Simulation summary

r2SCAN predicts that Sc3PdAu2In3 (space group P-62m) has a mean imaginary part of the interband dielectric function from 800 to 2500 nm of 25.
r2SCAN+rVV10 gives Ti3IrSe8 (space group R-3m) a mean imaginary part of the interband dielectric function from 800 to 2500 nm of 9.8.
r2SCAN gives Zr2TiIr9 (space group P4/mmm) a mean imaginary part of the interband dielectric function from 800 to 2500 nm of 37.
r2SCAN predicts that LaMnRu (space group Imma) has a mean imaginary part of the interband dielectric function from 800 to 2500 nm of 44.
r2SCAN predicts that BaMgAlSi2 (space group I-4m2) has a mean imaginary part of the interband dielectric function from 800 to 2500 nm of 17.
r2SCAN gives Hf2MnZn (space group P4/mmm) a mean imaginary part of the interband dielectric function from 800 to 2500 nm of 33.
r2SCAN+rVV10 gives Th2OsI2 (space group R-3m) a mean imaginary part of the interband dielectric function from 800 to 2500 nm of 12.
r2SCAN gives Y3V2N6 (space group I4/mmm) a mean imaginary part of the interband dielectric function from 800 to 2500 nm of 3.5.
r2SCAN gives ZrVIr (space group Amm2) a mean imaginary part of the interband dielectric function from 800 to 2500 nm of 58.
r2SCAN predicts that BaPt3GaSi (space group Cmcm) has a mean imaginary part of the interband dielectric function from 800 to 2500 nm of 17.
r2SCAN gives CaNi2Sn2 (space group I4/mmm) a mean imaginary part of the interband dielectric function from 800 to 2500 nm of 18.
r2SCAN+rVV10 predicts that AgBi2SnSe4 (space group P2/m) has a mean imaginary part of the interband dielectric function from 800 to 2500 nm of 17.
r2SCAN gives DyNiGe2 (space group Cmcm) a mean imaginary part of the interband dielectric function from 800 to 2500 nm of 27.
r2SCAN predicts that Ta2NiB2 (space group P4/mbm) has a mean imaginary part of the interband dielectric function from 800 to 2500 nm of 30.
r2SCAN predicts that MgIr2Al (space group P4/mmm) has a mean imaginary part of the interband dielectric function from 800 to 2500 nm of 5.9.
r2SCAN predicts that NbPSe (space group Immm) has a mean imaginary part of the interband dielectric function from 800 to 2500 nm of 19.